At the r2SCAN meta-GGA level, ZnTe2O5 (space group Pbcn) shows a computed least direct gap of 2.72 eV and a computed band gap with spin-orbit coupling of 2.67 eV. At the HSE06 hybrid DFT level, BaAl4O7 (space group C2/c, No. 15) shows a computed least direct gap of 5.42 eV and a computed band gap with spin-orbit coupling of 5.42 eV. According to HSE06 hybrid DFT, Hg2SiSe2S2 (space group C2, No. 5) has a computed least direct gap of 1.90 eV and a computed band gap with spin-orbit coupling of 1.75 eV. According to r2SCAN+rVV10, C8H6O4 (space group P2_1/c, No. 14) has a computed least direct gap of 2.94 eV. According to HSE06 hybrid DFT, Rb3SrCe2O6 (space group C2/m, No. 12) has a computed least direct gap of 0.58 eV. According to r2SCAN meta-GGA, Ag2PdCl2F2 (space group Cmce, No. 64) has a computed least direct gap of 1.17 eV. At the HSE06 hybrid DFT level, Nd2Pd2O5 (space group P4_2/m, No. 84) (remark: 4f levels left out) shows a computed least direct gap of 3.06 eV. According to HSE06 hybrid DFT, LaP2 (space group Cc, No. 9) has a computed least direct gap of 1.31 eV and a computed band gap with spin-orbit coupling of 1.02 eV. According to r2SCAN+rVV10, BiSnCl5 (space group C2) has a computed least direct gap of 2.54 eV. According to HSE06 hybrid DFT, Na2P3 (space group Fmmm, No. 69) has a computed least direct gap of 0.90 eV and a computed band gap with spin-orbit coupling of 0.64 eV. According to HSE06 hybrid DFT, Pm2Br5 (space group P2_1/m, No. 11) (remark: 4f levels left out) has a computed least direct gap of 1.09 eV. According to HSE06 hybrid DFT, K14AgBiO4(PO4)4 (space group P1, No. 1) has a computed least direct gap of 3.16 eV and a computed band gap with spin-orbit coupling of 3.16 eV. At the r2SCAN+U level, Tl2PbNp3O12 (space group C2/m, No. 12) shows a computed least direct gap of 1.28 eV and a computed band gap with spin-orbit coupling of 0.89 eV. At the HSE06 hybrid DFT level, Li3SbS4 (space group I-42m, No. 121) shows a computed least direct gap of 3.37 eV, a computed band gap with spin-orbit coupling of 3.31 eV and a computed least direct gap with spin-orbit coupling of 3.35 eV. According to HSE06 hybrid DFT, Sr(ClO2)2 (space group Ccce, No. 68) has a computed least direct gap of 4.10 eV and a computed band gap with spin-orbit coupling of 4.05 eV. According to HSE06 hybrid DFT, CsIn(SeO3)Br2 (space group P-1, No. 2) has a computed least direct gap of 4.65 eV, a computed band gap with spin-orbit coupling of 4.54 eV, a density of 3.78 g/cm³ and an energy above competing phases of 27 meV/atom. At the r2SCAN+U level, CrWMoO6 (space group P-31c) shows a computed least direct gap of 1.91 eV and a computed band gap with spin-orbit coupling of 1.81 eV. According to HSE06 hybrid DFT, Pb2HgUO8 (space group Pmmm, No. 47) has a computed least direct gap of 1.36 eV. At the HSE06 hybrid DFT level, alpha-NaCuPO4 shows a computed least direct gap of 4.05 eV. According to HSE06 hybrid DFT, CsTbSe4 (space group P4/nbm, No. 125) (remark: 4f levels left out) has a computed least direct gap of 1.94 eV. At the HSE06 hybrid DFT level, CuGa5Te8 (space group C2) shows a computed least direct gap of 0.83 eV. At the r2SCAN meta-GGA level, YRhO3 (space group Pnma, No. 62) shows a computed least direct gap of 1.20 eV. According to LC-ωPBE, orpiment (As2S3) (space group P21/c) (on the r2SCAN+rVV10 structure) has a computed least direct gap of 7.75 eV. As measured, As2S3 (phase not stated) has a smallest direct gap of 2.8 eV (single crystal, absorption). At the r2SCAN meta-GGA level, RhAsS (space group Pmn2_1, No. 31) shows a computed least direct gap of 1.22 eV. At the r2SCAN meta-GGA level, Ag3(PO4)2 (space group P1, No. 1) shows a computed least direct gap of 0.36 eV. According to r2SCAN+rVV10, Ba2SeF2 (space group Fddd, No. 70) has a computed least direct gap of 3.11 eV. At the HSE06 hybrid DFT level, Na2Tl3Br5 (space group C2/m, No. 12) shows a computed least direct gap of 3.43 eV, a computed band gap with spin-orbit coupling of 2.95 eV and a computed least direct gap with spin-orbit coupling of 3.20 eV. At the PBE0 level, Sr4CdO5 (space group I4/m, No. 87) shows a computed least direct gap of 4.61 eV, a density of 5.56 g/cm³ and an energy above competing phases of 16 meV/atom. According to HSE06 hybrid DFT, BeCdSn2As4 (space group I-42m, No. 121) has a computed least direct gap of 0.67 eV and a computed band gap with spin-orbit coupling of 0.55 eV. At the r2SCAN+rVV10 level, C12H21CuN2Si (space group P-1, No. 2) shows a computed least direct gap of 3.32 eV. According to HSE06 hybrid DFT, C6H9N3S (space group P-1, No. 2) has a computed least direct gap of 3.76 eV and a computed band gap with spin-orbit coupling of 3.74 eV. According to HSE06 hybrid DFT, Ca3(AsO4)2 (space group C2/m, No. 12) has a computed least direct gap of 5.61 eV and a computed band gap with spin-orbit coupling of 5.48 eV.